Simulation summary

At the PBEsol+DMFT level, PdPtTl (C2/m) shows an electronic heat capacity coefficient γ of 2.325 mJ/(mol K²).

According to r2SCAN, AuGa7Sr2 (P4mm) has an energy above hull of 1 meV/atom, a cohesive energy of 3.22 eV/atom, a states at Fermi level of 0.29 per eV per atom, an unenhanced Sommerfeld coefficient of 6.7 mJ/(mol K²), a density of 6.81 g/cm³ and a formation energy with spin-orbit coupling of -0.542 eV/atom.

At the PBEsol+DMFT level, CoSn4 (P4/nbm) (ε_biax = +1% in the (001) plane, all other strains zero) shows an electronic heat capacity coefficient γ of 5.625 mJ/(mol K²).

According to r2SCAN, Sc2Co2Ge (C2/c) has an energy above hull of 103 meV/atom, a cohesive energy of 4.74 eV/atom, a states at Fermi level of 0.39 per eV per atom, an unenhanced Sommerfeld coefficient of 4.55 mJ/(mol K²) and a density of 5.95 g/cm³.

At the PBEsol+DMFT level, InOTi3 (Cmcm) (pressure: 6 GPa) shows an electronic heat capacity coefficient γ of 9.300 mJ/(mol K²).

At the r2SCAN level, Fe2Zn (P-3m1) shows an energy above hull of 46 meV/atom, a cohesive energy of 3.57 eV/atom, a states at Fermi level of 0.53 per eV per atom, an unenhanced Sommerfeld coefficient of 3.72 mJ/(mol K²) and a density of 8.12 g/cm³.

According to r2SCAN, Ta0.76Ti0.24 glass (remark: a learned potential made the glass; some cells are partly ordered) has a vibrational entropy at 300 K of 4.67 k_B per atom and a zero-point energy of 25.5 meV/atom.

According to r2SCAN, harmonic, As2HfSc (P4/mmm) has a ratio of the lowest phonon gap's upper edge to its lower (1 if there is no gap) by r2SCAN of 1, a zero-point energy by r2SCAN of 31.2 meV per atom and a vibrational entropy at 298 K by r2SCAN of 134.0 J/(mol K).